Calculated properties

With r2SCAN+rVV10, we obtain for Ba₅Bi₃O (No. 140) a formation energy relative to the convex hull of 4 meV per atom, a cohesive energy E_c of 3.99 eV atom⁻¹, a mass per unit volume of 6.40 g/cc and a formation energy E_f calculated with spin–orbit coupling (SOC) of -1.581 eV atom⁻¹.
With r2SCAN, we obtain for LuCuO2 (P63/mmc) a formation energy relative to the convex hull of 31 meV per atom, a cohesive energy E_c of 6.05 eV atom⁻¹ and a mass per unit volume of 7.76 g/cc.
With r2SCAN+U+rVV10, we obtain for CdWF₆ (No. 12) a formation energy relative to the convex hull of 29 meV per atom and a mass per unit volume of 6.14 g/cc.
With r2SCAN+rVV10, we obtain for TaS₄ (No. 15) a formation energy relative to the convex hull of 67 meV per atom, a cohesive energy E_c of 4.83 eV atom⁻¹, a mass per unit volume of 4.60 g/cc and a formation energy E_f calculated with spin–orbit coupling (SOC) of -0.699 eV atom⁻¹.
Calculations on Na₆InCl₈ (No. 225) with r2SCAN yield a formation energy relative to the convex hull of 54 meV per atom, a cohesive energy E_c of 3.16 eV atom⁻¹ and a mass per unit volume of 2.48 g/cc.
With r2SCAN, we obtain for TlGa₂F₉ (No. 150) a formation energy relative to the convex hull of 25 meV per atom, a cohesive energy E_c of 3.88 eV atom⁻¹, a mass per unit volume of 5.62 g/cc and a formation energy E_f calculated with spin–orbit coupling (SOC) of -2.567 eV atom⁻¹.
Calculations on ZnGa₃ON₃ (No. 1) with r2SCAN yield a formation energy relative to the convex hull of 32 meV per atom, a cohesive energy E_c of 4.27 eV atom⁻¹ and a mass per unit volume of 6.00 g/cc.
Calculations on Cs₂SbF₅ (No. 63) with r2SCAN yield a formation energy relative to the convex hull of 0.0 meV per atom, a cohesive energy E_c of 3.88 eV atom⁻¹, a mass per unit volume of 4.70 g/cc and a formation energy E_f calculated with spin–orbit coupling (SOC) of -2.833 eV atom⁻¹.